First-principles data

Calculations on AgCo2Sn in Pmm2 with DFT (PBE) yield a unit-cell volume of 123.2 Å³ and a number of atoms in the cell of 8.

Calculations on monoclinic Al2GaIn5P6Sb2 in Pm, No. 6 with DFT (PBEsol) yield a unit-cell volume of 407.0 Å³, a number of atoms in the cell of 16 and a volume per atom of 25.44 Å³.

With DFT (r2SCAN), we obtain for monoclinic TlNa2KBr4 in P2/m, No. 10 a unit-cell volume of 250.3 Å³, a number of formula units Z of 1 and a volume per atom of 31.29 Å³.

Calculations on trigonal MoHf4S8Te2 in P3m1, No. 156 with rVV10 yield a unit-cell volume (15 atoms) of 351.1 Å³ and a volume per atom of 23.41 Å³.

With DFT (LDA), we obtain for hexagonal AlYCd in P6_3/mmc, No. 194 a unit-cell volume of 128.3 Å³ and a number of atoms in the cell of 6.

Calculations on orthorhombic Na4ICl3 in Cmcm, No. 63 with DFT (PBE) yield a unit-cell volume of 1006 Å³ and a number of formula units Z of 4.

Calculations on tetragonal ThSbS in P4/nmm, No. 129 with DFT (r2SCAN) yield a unit-cell volume of 151.3 Å³ and a number of formula units Z of 2.

Calculations on monoclinic GaY2Si in Pm, No. 6 with PET-OMat-S (machine-learned potential) yield a unit-cell volume (4 atoms) of 91.62 Å³ and a volume per atom of 22.90 Å³.